Computed values

With DFT-r2SCAN, we obtain for HfSnS4 (space group I-4) a wavenumber of the lowest-lying optical phonon at the Brillouin zone centre (negative if imaginary) of 71.37 cm-1, an orientation-averaged phonon thermal conductivity at 300 K of 1.276 W/m·K, a phonon thermal conductivity perpendicular to the c-axis at 300 K of 1.043 W/m·K, a lattice thermal conductivity κL along c at 300 K of 1.744 W/m·K and a mean phonon thermal conductivity κph at 300 K, excluding phonon-isotope scattering of 1.280 W/m·K.

With PET-OMAD-S (machine-learned potential), we obtain for Ba2CN2I2 (space group #12) a wavenumber of the lowest-lying optical phonon at the Brillouin zone centre (negative if imaginary) of 55.31 cm-1, an orientation-averaged phonon thermal conductivity at 300 K of 0.880 W/m·K and a mean phonon thermal conductivity κph at 300 K, excluding phonon-isotope scattering of 0.879 W/m·K.

Calculations on Ga3GeCN3 (space group Pm) (at 3 GPa) with DFT-PBEsol yield a wavenumber of the lowest-lying optical phonon at the Brillouin zone centre (negative if imaginary) of 136.5 cm-1, a direction-averaged optical dielectric constant of 6.321 and a mean long-wavelength refractive index of 2.514.

With B3LYP+SOC, we obtain for Rb2CdF2Br2 (space group #139) a wavenumber of the lowest-lying optical phonon at the Brillouin zone centre (negative if imaginary) of 42.23 cm-1.

Calculations on the niobium hydride Nb2H (space group #12) with DFT-HSE06 yield a wavenumber of the lowest-lying optical phonon at the Brillouin zone centre (negative if imaginary) of -445.3 cm-1.

With DFT-HSE06, we obtain for Cd5S2Se3 (space group #160) ((0001) in-plane biaxial strain of +1%, no out-of-plane cell relaxation) a wavenumber of the lowest-lying optical phonon at the Brillouin zone centre (negative if imaginary) of 27.43 cm-1.

With DFT-r2SCAN, we obtain for the Zr-Mo-Zn compound ZrMoZn4 (space group #216) ((111) in-plane biaxial strain of +1%, no out-of-plane cell relaxation) a wavenumber of the lowest-lying optical phonon at the Brillouin zone centre (negative if imaginary) of 99.11 cm-1.

Calculations on bismuth selenoiodide (BiSeI) (space group #12) with rev-vdW-DF2 yield a wavenumber of the lowest-lying optical phonon at the Brillouin zone centre (negative if imaginary) of 36.48 cm-1.

Calculations on the yttrium oxide Y6O (space group #162) with SevenNet-l3i5 (machine-learned potential) yield a wavenumber of the lowest-lying optical phonon at the Brillouin zone centre (negative if imaginary) of 77.88 cm-1.

Calculations on Sr4ZnIn (space group P4/mmm) with DFT-HSE06 yield a wavenumber of the lowest-lying optical phonon at the Brillouin zone centre (negative if imaginary) of 34.50 cm-1.

Calculations on the gallium tin oxide GaSnO2 (space group #166) with SevenNet-0 (machine-learned potential) yield a wavenumber of the lowest-lying optical phonon at the Brillouin zone centre (negative if imaginary) of 43.53 cm-1.

Calculations on In4Al3P2Sb5 (space group #160) with MACE-MPA-0 (machine-learned potential) yield a wavenumber of the lowest-lying optical phonon at the Brillouin zone centre (negative if imaginary) of 22.30 cm-1.